First-principles data

r2SCAN + SOC run on BaAg2Se2 (P-3m1), holes (remark: The undoped crystal's own electrons and holes change the coefficient by 10 μV/K or more up to 10¹⁸ per cm³ at 900 K, and the second set's often at heavier doping and lower temperature too. Those values hang on the gap, and on giving electrons and holes the same relaxation time. r2SCAN usually makes a gap too narrow. HSE06 gives these bands a gap of 1.50 eV) finished: 900 K Seebeck coefficient when doped to 1e+18 carriers per cubic centimeter = 682 uV/K, 900 K Seebeck coefficient when doped to 1e+19 carriers per cubic centimeter = 500 uV/K, 900 K Seebeck coefficient when doped to 1e+20 carriers per cubic centimeter = 313 uV/K, 900 K Seebeck coefficient when doped to 1e+21 carriers per cubic centimeter = 160 uV/K
r2SCAN with HSE06 band edges run on Rb2Na3ReO6 (C2/m), sodium self-interstitial (Na_{i}) (remark: further charges may be stable) finished: (+/0) thermodynamic transition level above the valence band edge = 2.47 eV, (+/0) thermodynamic transition level below the conduction band edge = 1.07 eV
r2SCAN run on SrPdSn2 (Cmcm) finished: density of states at the Fermi level = 0.31 per eV per atom
r2SCAN+rVV10 run on PbUTaS6 (P-31c) finished: magnitude of m_s(U) with SOC = 1.08 μ_B
HSE06 run on Cs2ThU3O12 (R-3m) finished: computed bandgap energy = 3.83 eV
r2SCAN+rVV10 run on HfNb2O7 (P-1) finished: computed bandgap energy = 2.62 eV
r2SCAN+rVV10 run on NaAuTe (P6_3/mmc) finished: average Na Bader charge = 0.87 e, average Au Bader charge = -0.48 e, average Te Bader charge = -0.38 e
HSE06 run on CrSbF4 (Pmn21) finished: maximum absolute site-projected moment within Cr spheres = 2.79 μ_B
r2SCAN run on Sc3CoAu (Fmmm) finished: magnitude of m_s(Co) with SOC = 0.55 μ_B
r2SCAN run on (001) Au3Sn2Ge2 surface (C2/m), 12.5 Å film finished: density of states within about 0.2 eV of the Fermi energy = 0.423 states/eV per atom
r2SCAN with HSE06 band edges run on La3MgAlS7 (P6_3), nitrogen incorporated on the sulfur sublattice (N_{S}), site 2b at 1/3 2/3 0.78, in the growth that favours it most (remark: further charges may be stable) finished: formation energy at the VBM for charge state +1 = 3.99 eV, formation energy at the VBM for charge state 0 = 3.38 eV, formation energy at the VBM for charge state -1 = 3.79 eV
r2SCAN run on MgPd5Sb (P4/mmm) finished: mean Mg Bader volume = 5.5 Å³, mean Pd Bader volume = 18.9 Å³, mean Sb Bader volume = 18.0 Å³